DFT results

With r²SCAN, we obtain for CaHgPb(10-10) surface [P63/mmc, No. 194] (terminated by HgPb over 2 Ca) a vacuum work function of 4.2 eV.
With r²SCAN with HSE06 band edges, we obtain for Al on Si's site in Ba2MgSi2O7 [P-421m] (remark: further charges may be stable) a ZPL energy for electron capture by the 0 charge state of 4.30 eV, a Franck–Condon shift for electron capture at charge 0 of 1.28 eV, a mean energy of the phonons coupled to electron capture by a center of charge 0 of 58 meV, a Huang–Rhys factor S (lower bound, electron capture, q = 0) of 21.9, a classical electron capture barrier ΔE_b (initial charge 0) of 1.79 eV and an emission maximum assuming radiative electron capture by a center of charge 0 of 3.02 eV.
With optB88-vdW, we obtain for ScInS3 [Cmc21, No. 36] a calculated band gap of 1.6 eV.
Calculations on Cd5HgSe4Te2 [P3m1] with SCAN0 yield a calculated smallest direct gap of 1.282 eV.
With vdW-DF-cx, we obtain for Fe2Ga2O5 [P-3m1, No. 164] (↑↓↑↓ spin stacking of (11-20) planes) a DOS near E_F (about ±0.4 eV) of 0.626 states/eV per atom and a max. atomic spin moment m_s of 3.552 μ_B.
Calculations on Fr3AtI2Br3Cl3 [Cm, No. 8] with TASK yield a calculated band gap of 2.8 eV.
Calculations on LaPtAu4 [R3m, No. 160] with r²SCAN yield a mean Bader effective charge Q_B of La of 1.75 e, a mean Bader effective charge Q_B of Pt of -0.49 e and a mean Bader effective charge Q_B of Au of -0.32 e.
Calculations on a-Al-Si-O-N (cation ratio Al:Si = 65:35, N/(N+O) = 0.48) with r²SCAN+rVV10 (remark: a learned potential made the glass) yield a minimum thermal conductivity κ_min at 300 K from the Cahill model of 1.5 W/(m K), a Cahill–Pohl κ_min in the high-temperature limit of 2.1 W/(m K), a v_L of 8.98 km/s and a transverse speed of sound of 5.02 km/s.
With r²SCAN, we obtain for VNi2Ir [I-4m2, No. 119] a net spin moment of 0.0 μB per atom.
Calculations on the point defect Ir_Sr in SrCu2O2 [I41/amd, No. 141] (with 25% iridium) with HSE (remark: doubtful) yield a calculated largest E_g near the Fermi energy of 0.869 eV. In the lab, undoped SrCu2O2 (tetragonal, I41/amd) shows a band gap of 3.3 eV (direct).
Calculations on Ba2V2Te2O11 [P21/m, No. 11] (at the r2SCAN geometry) with an optimally tuned hybrid with spin-orbit coupling yield a calculated smallest valence-to-conduction band separation at the same k-point of 5.47 eV.
With r²SCAN with spin–orbit coupling, we obtain for electrons in the conduction band of SnO2 [Pbcn, No. 60] a Seebeck coefficient at 900 K and a carrier concentration of 1e+18 cm⁻³ of -443 uV/K, a Seebeck coefficient at 900 K and a carrier concentration of 1e+19 cm⁻³ of -250 uV/K and a Seebeck coefficient at 900 K and a carrier concentration of 1e+20 cm⁻³ of -92 uV/K.
Calculations on cotunnite (PbCl2) [Pnma, No. 62] (at the r2SCAN+rVV10 geometry) with DD-RSH-CAM with spin-orbit coupling yield a calculated smallest valence-to-conduction band separation at the same k-point of 5.12 eV. As measured, it has a band gap of 4.88 eV (orthorhombic, 298 K).
With r²SCAN, we obtain for 12H-Na2Ba6Ru2V2O17 a net spin moment of 0.0 μB per atom.
With r²SCAN, we obtain for AuTaF6 [R-3, No. 148] a Ta–F nearest-neighbor distance of 1.91 Å and an Au–F nearest-neighbor distance of 2.49 Å.
With r²SCAN, we obtain for PbCu2GeS4 [I-42m] an EFG tensor eigenvalue V_zz for Ge of -1.29 ×10²¹ V/m², an asymmetry parameter of the electric field gradient at Ge of 0.00, a Ge quadrupolar coupling constant C_Q (absolute value) of 6.10 MHz, a frequency of the uppermost Ge NQR line of 1.02 MHz, an EFG tensor eigenvalue V_zz for S of 11.7 ×10²¹ V/m² and an asymmetry parameter of the electric field gradient at S of 0.37.